r2SCAN+rVV10 predicts that orthorhombic BrCl (space group Pbam) has a net moment of 0.00 μB per formula unit.
DFT (r2SCAN) gives monoclinic Li5AlSi2O8 (space group P2_1) a net moment of 0.00 μB per formula unit.
DFT (PBE) predicts that hexagonal VCoSn (space group P-62c) has a net moment of 0.04 μB per formula unit.
hybrid DFT (HSE06) predicts that Li2ThAs2 (space group P-3m1) has a net moment of 0.00 μB per formula unit.
vdW-DF-cx gives monoclinic HfNb3S8 (space group P2/m) a net moment of 0.00 μB per formula unit.
HSEsol gives monoclinic Ca3WO6 (space group P2_1/c) a net moment of 0.00 μB per formula unit.
DFT (r2SCAN) predicts that hexagonal Cu2NiTe3 (space group P-6m2) (remark: another spin order may be lower) has a net moment of 0.80 μB per formula unit.
DFT (r2SCAN) predicts that trigonal BiCuF6 (space group P-31c) has a net moment of 0.00 μB per formula unit.
DFT (PBEsol) gives cubic Mn2CoGa (space group F-43m) (remark: doubtful) a net moment of 2.02 μB per formula unit.
DFT (r2SCAN) gives NaTaO2F2 (space group Pnc2) a net moment of 0.00 μB per formula unit.
DFT (r2SCAN) predicts that cubic Li3VSe4 (space group P-43m) has a net moment of 0.00 μB per formula unit.
DFT (r2SCAN) predicts that tetragonal MgVNi2 (space group P4/mmm) has a net moment of 0.00 μB per formula unit.
DFT (r2SCAN) gives trigonal Rb2NaIrBr6 (space group P-3m1) a net moment of 0.00 μB per formula unit.
DFT (r2SCAN) predicts that tetragonal Ni3Rh (space group I4/mmm) has a net moment of 3.33 μB per formula unit.
DFT (r2SCAN) predicts that tetragonal AlCr2TiN4 (space group P4/mmm) has a net moment of 0.00 μB per formula unit.
r2SCAN+rVV10 gives rhombohedral InGaS2 (space group R3m) a net moment of 0.00 μB per formula unit.
DFT (r2SCAN) gives tetragonal La2Ru3CoZn4 (space group P-4m2) (remark: doubtful; another spin order may be lower) a net moment of 1.51 μB per formula unit.
r2SCAN+rVV10 predicts that tetragonal ZnBe2Se3 (space group I-4m2) has a net moment of 0.00 μB per formula unit.
r2SCAN+rVV10 predicts that monoclinic Na6LiP5O16 (space group Cc) has a net moment of 0.00 μB per formula unit.
r2SCAN+SOC predicts that tetragonal CrPd4 (space group I4/m) (remark: not the ground state) has a net moment of 3.51 μB per formula unit.
DFT (r2SCAN) gives orthorhombic V2RhIr (space group Cmmm) a net moment of 0.00 μB per formula unit.
DFT (r2SCAN) predicts that trigonal CaSeO4 (space group P3_121) has a net moment of 0.00 μB per formula unit.
hybrid DFT (HSE06) predicts that monoclinic BiOF (space group C2/m) has a net moment of 0.00 μB per formula unit.
r2SCAN+rVV10 predicts that trigonal Ge5O(AsO4)6 (space group P-31c) has a net moment of 0.00 μB per formula unit.
r2SCAN+U gives monoclinic Li2NiO3 (space group C2/m) a net moment of 0.00 μB per formula unit.
DFT (r2SCAN) predicts that tetragonal Sc4HfN5 (space group I4/m) has a net moment of 0.00 μB per formula unit.
r2SCAN+rVV10 gives Sr3Ca2As2Te2 (space group R-3m) a net moment of 0.00 μB per formula unit.
r2SCAN+rVV10 gives orthorhombic SrSbSe3 (space group P2_12_12_1) a net moment of 0.00 μB per formula unit.
r2SCAN+U predicts that rhombohedral NiTeF6 (space group R-3) has a net moment of 0.00 μB per formula unit.
optB86b-vdW gives MgGeO3 ilmenite a net moment of 0.00 μB per formula unit.
r2SCAN+rVV10 gives hexagonal TaAlB4 (space group P6/mmm) a net moment of 0.00 μB per formula unit.
vdW-DF-C09 predicts that orthorhombic Co2Ni (space group Pnma) has a net moment of 3.88 μB per formula unit.